At the DFT (r2SCAN) level, CuMg2SbS4 [R3m] shows a r2SCAN electronic dielectric constant of 9.19. At the DFT (r2SCAN) level, SrZnSnS4 [Ama2] shows a r2SCAN electronic dielectric constant of 5.14. At the DFT (r2SCAN) level, GaO$_{6}$Pb$_{2}$Sb [R3] shows a r2SCAN electronic dielectric constant of 5.59. According to DFT (r2SCAN), CI$_{2}$Lu$_{2}$ [P$\bar{3}$m1] has a r2SCAN electronic dielectric constant of 7.80. At the DFT (r2SCAN) level, RbTl2Cr3O12 [C2/m] shows a r2SCAN electronic dielectric constant of 3.81. According to DFT (r2SCAN), AuI$_{4}$KO$_{12}$ [C2] has a r2SCAN electronic dielectric constant of 4.01. According to DFT (r2SCAN), SiB3N3H4 [Cm] has a r2SCAN electronic dielectric constant of 2.98. At the DFT (r2SCAN) level, Hg$_{4}$Mg$_{6}$P$_{10}$Sr$_{5}$ [C2/m] shows a r2SCAN electronic dielectric constant of 9.13. At the DFT (r2SCAN) level, AlP3O9 [R32] shows a r2SCAN electronic dielectric constant of 2.09. At the DFT (r2SCAN) level, KAgZnS2 [I-4m2] shows a r2SCAN electronic dielectric constant of 5.15. At the DFT (r2SCAN) level, ClF$_{2}$Li [C2] shows a r2SCAN electronic dielectric constant of 2.49. According to DFT (r2SCAN), BaB2Se6 [Cmce] has a r2SCAN electronic dielectric constant of 5.66. According to DFT (r2SCAN), spinel GeMg$_{2}$O$_{4}$ has a r2SCAN electronic dielectric constant of 3.17. According to DFT (r2SCAN), KB$_{5}$O$_{7}$(OH)$_{2}$·H$_{2}$O [P2$_{1}$/c] has a r2SCAN electronic dielectric constant of 2.36. At the DFT (r2SCAN) level, Ba$_{2}$ClP [R$\bar{3}$m] shows a r2SCAN electronic dielectric constant of 5.12. At the DFT (r2SCAN) level, Al$_{2}$BaS$_{2}$Se$_{2}$ [C2] shows a r2SCAN electronic dielectric constant of 4.38. At the DFT (r2SCAN) level, Al$_{2}$BeO$_{4}$ [Fd$\bar{3}$m] shows a r2SCAN electronic dielectric constant of 2.99. At the DFT (r2SCAN) level, Cl$_{6}$InTl$_{3}$ [Fm$\bar{3}$m] shows a r2SCAN electronic dielectric constant of 3.69. At the DFT (r2SCAN) level, ZnGa2TiN4 [Pmn21] shows a r2SCAN electronic dielectric constant of 6.26. According to DFT (r2SCAN), K$_{2}$NiP$_{2}$ [Cmcm] has a r2SCAN electronic dielectric constant of 7.41. According to DFT (r2SCAN), O$_{8}$PbRaW$_{2}$ [I$\bar{4}$] has a r2SCAN electronic dielectric constant of 3.84.